Calculated properties

Compound & Symmetry & Case & Method & Remark & Result \\
\hline
K$_3$AlP$_2$ (potassium aluminum phosphide) & #2 & Sm-on-K substitution, site 2i at 0.16 0.08 0.81, in the growth that favours it most & r²SCAN+rVV10 with HSE06 band edges & - & formation energy in the +2 charge state with the Fermi level at the valence band maximum -0.26 eV \\
C15H10CsNO4 & P21 & - & r²SCAN+rVV10 shifted to the HSE06 gap & - & long-wavelength refractive index 1.88; ion-clamped dielectric constant 3.54; refractive index n (λ = 589 nm) 1.99; static electronic birefringence 0.430; birefringence at 589 nm 0.541; Abbe's number 8.9 \\
CuC$_6$N$_2$H$_4$SCl & #46 & - & r²SCAN+rVV10 & - & zz component of the Cu electric-field-gradient tensor in its principal axis system -5.08 ×10²¹ V/m²; asymmetry parameter η of the Cu EFG tensor 0.75; Cu quadrupolar coupling magnitude 27.0 MHz; highest NQR transition frequency for Cu 14.7 MHz; zz component of the N electric-field-gradient tensor in its principal axis system -4.79 ×10²¹ V/m²; asymmetry parameter η of the N EFG tensor 0.92 \\
GeAs2-type silicon diphosphide & - & at 600 K & r²SCAN+rVV10 & - & third- to second-order force ratio F$_3$/F$_2$ in percent at classical thermal displacements 19; percentage of the inverse lifetime of heat-carrying phonons due to four-phonon collisions 13; 100 × κ$_C$/(κ$_P$ + κ$_C$) 1 \\
Hf3GeO8 & P-43m & Cr on Hf's site & r²SCAN with HSE06 band edges & - & donor level (+/0) above E$_v$ 1.71 eV; donor level (+/0) below E$_c$ 4.40 eV; acceptor level (0/-) above E$_v$ 2.25 eV; acceptor level (0/-) below E$_c$ 3.86 eV; double acceptor level (-/2-) above E$_v$ 4.42 eV; double acceptor level (-/2-) below E$_c$ 1.69 eV \\
TaWB$_2$ (tantalum tungsten boride) & #38 & - & DFT (r2SCAN) & - & small-sphere absorption in water over the 400–700 nm range 15 μm²/μm³; small-sphere absorption in water over the 700–1350 nm range 4.8 μm²/μm³ \\
AlGaNi$_2$CoFeTi$_2$ & #25 & - & DFT (r2SCAN) & - & ΔH$_f$ -0.53 eV per atom \\
Sr$_2$PtAs$_2$ (strontium platinum arsenide) & #12 & - & r²SCAN+rVV10 & - & resistivity × MFP, worst axis 301 ×10⁻¹⁶ Ω m² \\
MgPt4 & I4/m & - & DFT (r2SCAN) & - & zz component of the Mg electric-field-gradient tensor in its principal axis system 0.18 ×10²¹ V/m²; asymmetry parameter η of the Mg EFG tensor 0.00; Mg quadrupolar coupling magnitude 0.870 MHz; highest NQR transition frequency for Mg 0.261 MHz \\
Pb (111) coating on Al-terminated LiAlO$_2$ (101) (γ-LiAlO2 structure) & - & - & r²SCAN+rVV10 & this method failed a lab check: a work of adhesion's change between two substrates & work of interfacial separation per unit area 0.640 J m-2; metal–substrate work of adhesion W$_a$ (not exceeding 2σ_metal) 0.638 J m-2; Young–Dupré contact angle 68.2 deg \\
Li4Al3NbO8 & R3m & gap: G0W0 & the Bethe-Salpeter equation (on r²SCAN's bands, from G0W0's gap) & - & computed excitation energy of the lowest bright exciton (using the G0W0 quasiparticle gap) 2.69 eV \\
CuScTe$_2$ (copper scandium telluride) & #12 & free carriers (electrons) & r²SCAN + SOC & The undoped crystal's own electrons and holes change the coefficient by 10 μV/K or more up to 10¹⁹ per cm³ at 300 K, up to 10²⁰ at 600 K and up to 10²⁰ at 900 K, and the second set's often at heavier doping and lower temperature too. Those values, of which some even have their sign reversed, hang on the gap, and on giving electrons and holes the same relaxation time. r2SCAN usually makes a gap too narrow. HSE06 gives these bands a gap of 0.48 eV & S at carrier concentration 1e+18 cm⁻³ and T = 300 K -32 μV K⁻¹; S at carrier concentration 1e+19 cm⁻³ and T = 300 K -305 μV K⁻¹; S at carrier concentration 1e+20 cm⁻³ and T = 300 K -170 μV K⁻¹; S at carrier concentration 1e+21 cm⁻³ and T = 300 K -71 μV K⁻¹ \\